Computed values

compound & symmetry & theory & ratio of bulk to shear moduli (K/G) & v_l [km/s] & transverse sound velocity [km/s] & average elastic wave velocity v_m [km/s] & T_D [K] & minimal lattice thermal conductivity (k_min) [W/(m·K)] \\
\hline
ZnMnO(AsO4) & Pnma & r2SCAN+U & 2.37 & 4.85 & 2.52 & 2.82 & 360 & 1.0 \\
Pb(OH)I & Pnma & r2SCAN & 2.21 & 2.46 & 1.30 & 1.46 & 155 & 0.36 \\